r2SCAN+rVV10 with HSE06 band edges run on triclinic ordered GeSe0.75S0.25 (P-1), titanium on the germanium site (Ti_Ge), most favourable growth environment for this defect, position 2i, (x, y, z) = (0.24, 0.62, 0.62) finished: formation energy ΔE_f with the Fermi level at the center of the bandgap = 2.12 eV
r2SCAN+rVV10 with HSE06 band edges run on monoclinic ZrSnF6 (P2/c), fluorine vacancy defect (v_F), 4g (0.11, 0.2, 0.03), in the defect's most favourable growth limit (remark: further charges may be stable) finished: formation energy ΔE_f with the Fermi level at the center of the bandgap = 0.78 eV
r2SCAN+rVV10 with HSE06 band edges run on rhombohedral stannic sulfide (R-3m), substitutional samarium on the tin site, site 6c at 0 0 0.44, in the growth that favours it most (remark: further charges may be stable) finished: formation energy ΔE_f with the Fermi level at the center of the bandgap = 1.95 eV
r2SCAN with HSE06 band edges run on 4H-Ge, antimony substitutional (Sb_Ge), Wyckoff position 4f (1/3, 2/3, 0.16), most favorable growth conditions for the defect finished: formation energy ΔE_f with the Fermi level at the center of the bandgap = 0.76 eV
r2SCAN with HSE06 band edges run on monoclinic La3SbO3 (C2/m), antimony vacancy defect (v_Sb), under the most favorable growth conditions for the defect finished: formation energy ΔE_f with the Fermi level at the center of the bandgap = 0.76 eV
r2SCAN with HSE06 band edges run on Zn2Sn2AsP3 (C2), interstitial H, in the growth that favours it most finished: formation energy ΔE_f with the Fermi level at the center of the bandgap = 1.54 eV
r2SCAN with HSE06 band edges run on BaAgScS3 (Pnma), K on Ba's site, in the growth that favours it most finished: formation energy ΔE_f with the Fermi level at the center of the bandgap = -0.19 eV
r2SCAN with HSE06 band edges run on Tb3Cu3Sb4 (I-43d), Cu vacancy, in the growth that favours it most finished: formation energy ΔE_f with the Fermi level at the center of the bandgap = 0.35 eV
r2SCAN+rVV10 with HSE06 band edges run on orthorhombic In2AgSbTe2 (Cmc2_1, no. 36), substitutional dysprosium on the silver site, in the growth that favours it most (remark: further charges may be stable) finished: formation energy ΔE_f with the Fermi level at the center of the bandgap = 1.87 eV
r2SCAN with HSE06 band edges run on monoclinic InNbO4 (C2/m), indium vacancy defect (v_In), under the most favorable growth conditions for the defect (remark: further charges may be stable) finished: formation energy ΔE_f with the Fermi level at the center of the bandgap = 2.85 eV
r2SCAN+rVV10 with HSE06 band edges run on tetragonal AgCuCdSnSe4 (I-4), silver-on-cadmium antisite defect (Ag_Cd), under the most favorable growth conditions for the defect finished: formation energy ΔE_f with the Fermi level at the center of the bandgap = 0.37 eV
r2SCAN+rVV10 with HSE06 band edges run on tetragonal Ag2ZnSnTe4 (I-4), lithium on the zinc site (Li_Zn), under the most favorable growth conditions for the defect finished: formation energy ΔE_f with the Fermi level at the center of the bandgap = 0.16 eV